Computed values

Q: What does PBEsol give for tetragonal PtTa [P4/nmm] (ε_biax = -1.5% in the (100) plane)?
A: The mean atomic volume is 16.3 Å³/atom.

Task: estimate the r²SCAN+rVV10 result for tetragonal La₅GeSe₄ [I4/m].
Answer: average Bader volume of La 23.6 Å3, average Bader volume of Ge 36.1 Å3 and average Bader volume of Se 33.2 Å3

Q: What does r2SCAN give for monoclinic AuK₂PO₄ [P2₁/m]?
A: The mean atomic volume is 16.9 Å³/atom.

Q: What does PBEsol give for CsLiCuAgBr4 [C2]?
A: The mean atomic volume is 31.1 Å³/atom.

Q: What does r2SCAN give for orthorhombic Pd₃Ru₃V₂ [Pmmm]?
A: The interband part of Im ε(ω) at a photon energy of 3 eV is 22 and the interband part of Im ε(ω) at a photon energy of 5 eV is 6.4.

Q: What does r²SCAN+U give for NiCr3(PO4)6 [P1]?
A: The formation enthalpy is -2.02 eV/atom.

Q: What does r²SCAN+rVV10 give for I4/mmm Ba2SnO4(001) on Pn-3m Cu2O(110)?
A: The minimum atom–atom distance between film and substrate is 1.79 angstrom.

Q: What does r2SCAN give for rhombohedral Pd₂FrO₃ [R3̄m]?
A: The ab-plane hole mass is 1.7 m_0.

Task: estimate the r²SCAN+U result for trigonal NiTlKF₆ [P3̄1c].
Answer: magnetic moment on the nickel atom 1.75 Bohr magnetons and magnetic moment on the fluorine atom 0.03 Bohr magnetons

Task: estimate the r²SCAN+rVV10 result for rhombohedral NpAgCl₆ [R3̄].
Answer: closest Np–Cl contact distance 2.53 angstrom and closest Ag–Cl contact distance 2.68 angstrom

Q: What does r2SCAN give for trigonal Sr₃Ga₃Ge₂NbO₁₄ [P321]?
A: The formation enthalpy is -2.56 eV/atom.

Task: estimate the r²SCAN+U result for orthorhombic CuHo₂SrO₅ [Pnma] (remark: 4f levels left out).
Answer: convex hull distance ΔE_hull 22 meV per atom, mass density 7.93 g/cc and net moment of the non-4f electrons 0.00 μB per formula unit

Task: estimate the HSE06 result for a silicon–oxygen defect pair (Si_Zr–Oᵢ) in monoclinic zirconia.
Answer: association energy for (Si_Zr-Oᵢ) (q = +1) from Si_Zr (q = 0) + Oᵢ (q = +1) (> 0 is attractive) 0.99 eV, association energy for (Si_Zr-Oᵢ) (q = 0) from Si_Zr (q = 0) + Oᵢ (q = 0) (> 0 is attractive) 0.63 eV and association energy for (Si_Zr-Oᵢ) (q = -2) from Si_Zr (q = 0) + Oᵢ (q = -2) (> 0 is attractive) 0.80 eV

Q: What does HSE06 + SOC give for free carriers (electrons) in monoclinic TiZr₂Pb₃O₉ [Cm]?
A: The thermoelectric power (TEP) at 600 K with doping of 1e+18 per cubic centimetre is -582 μV/K, the thermoelectric power (TEP) at 600 K with doping of 1e+19 per cubic centimetre is -385 μV/K, the thermoelectric power (TEP) at 600 K with doping of 1e+20 per cubic centimetre is -198 μV/K and the thermoelectric power (TEP) at 600 K with doping of 1e+21 per cubic centimetre is -58 μV/K.

Task: estimate the r²SCAN+rVV10 with HSE06 band edges result for the ZrS₂ (0001)/CaMg₂As₂ (0001) interface.
Answer: valence band lineup (ZrS₂ measured from CaMg₂As₂) -1.64 eV and conduction band lineup (ZrS₂ measured from CaMg₂As₂) -1.81 eV

Q: What does r²SCAN+U shifted to the HSE06 gap give for trigonal TiMn₂Sr₃O₉ [P3̄m1]?
A: The refractive index in the long-wavelength limit is 2.40, the clamped-ion dielectric permittivity ε(∞) is 5.74, the refractive index at a wavelength of 589 nm is 2.56, the optical birefringence (λ → ∞) is 0.004, the birefringence (λ = 589 nm) is 0.005 and the V-number is 10.

Q: What does r²SCAN+U+rVV10 shifted to the HSE06 gap give for monoclinic CoYCsBr₆ [C2]?
A: The RI at 589 nm (along c) is 1.77, the refractive index n for 589 nm light polarised nearly perpendicular to (010) is 1.79 and the refractive index at 589 nm in a direction 3° from the a axis is 1.79.

Task: estimate the r²SCAN+rVV10 result for tetragonal TaTiSe [P4/nmm].
Answer: absorption cross section per unit volume of a small sphere in water from 400 to 700 nm 13 μm²/μm³ and absorption cross section per unit volume of a small sphere in water from 700 to 1350 nm 6.9 μm²/μm³

Task: estimate the SevenNet-0 (machine-learned potential) result for monoclinic Sn₃In₅AuCo₃ [Cm] (remark: without LO-TO splitting).
Answer: top zone-centre optical mode 182 cm^-1

Task: estimate the r2SCAN result for tetragonal LaCa₂SbN [P4/mmm].
Answer: average Bader volume of Ca 14.6 Å3, average Bader volume of La 23.9 Å3, average Bader volume of Sb 49.3 Å3 and average Bader volume of N 18.1 Å3

Task: estimate the r²SCAN+rVV10 result for V(110) on Mg2SiO4(100) (olivine structure) (remark: this method failed a lab check: a work of adhesion's change between two substrates).
Answer: work of separation W_sep 1.36 J/m², Wad (capped at 2γ_metal) 1.36 J/m² and equilibrium wetting angle θeq 122 deg

Task: estimate the r²SCAN+rVV10 result for hexagonal CdSe (112̄0) with a WSi₂ (001) overlayer (remark: this method failed a lab check: work of separation).
Answer: work of separation W_sep 1.05 J/m²

Q: What does r²SCAN+U+rVV10 give for orthorhombic CoHPO₃·H₂O [Pca2₁]?
A: The convex hull distance ΔE_hull is 11 meV per atom and the mass density is 2.96 g/cc.

Task: estimate the r2SCAN result for tetragonal Rh₂CaSiP [I4mm].
Answer: plasma energy 3.69 eV, RMS Fermi velocity 3.94 ×10⁵ m/s, ρ0 × λ 15.7 ×10⁻¹⁶ Ω m², smallest intraband plasma frequency 3.60 eV, largest principal plasma frequency 3.87 eV and resistivity–mean free path product along the best axis 15.5 ×10⁻¹⁶ Ω m²

Task: estimate the r2SCAN result for orthorhombic AlZn₂Au₅ [Pbam].
Answer: Au 5d PDOS at EF (states/eV/Au atom) 0.069, Zn 3d PDOS at EF (states/eV/Zn atom) 0.005 and Al 3p PDOS at EF (states/eV/Al atom) 0.34

Q: What does r²SCAN with HSE06 band edges give for a substitutional nitrogen impurity at the sulfur site in orthorhombic GaCuSeS [I2₁2₁2₁]?
A: The unpaired electron count at charge 0 is 1 and the unpaired electron count at charge -1 is 0.00.

Q: What does LDA give for trigonal Co₃Fe₂Ge [P3̄m1] (uniaxial [0001] strain of -3%)?
A: The magnetization M is 1.69 Bohr magnetons per atom.

Task: estimate the r2SCAN result for Zr2RhIrGe2 [Pmc21].
Answer: plasma energy 2.91 eV, RMS Fermi velocity 3.02 ×10⁵ m/s, ρ0 × λ 18.3 ×10⁻¹⁶ Ω m², smallest intraband plasma frequency 2.55 eV, largest principal plasma frequency 3.32 eV and resistivity–mean free path product along the best axis 15.2 ×10⁻¹⁶ Ω m²

Task: estimate the r2SCAN result for the (202̄1) facet of hexagonal V₃C [P6₃22].
Answer: surface formation energy 2.92 J/m²

Q: What does r2SCAN give for tetragonal Mn₂CaF₆ [P4₂/mnm]?
A: The formation enthalpy is -3.31 eV/atom.

Q: What does PBEsol give for orthorhombic AgK₃O₂ [Ibam]?
A: The lowest optical phonon frequency at Γ (imaginary shown as negative) is 55.08 cm^-1.

Task: estimate the r²SCAN+rVV10 result for hexagonal TlAs₄O₆Br [P6/mmm].
Answer: formation enthalpy -1.24 eV/atom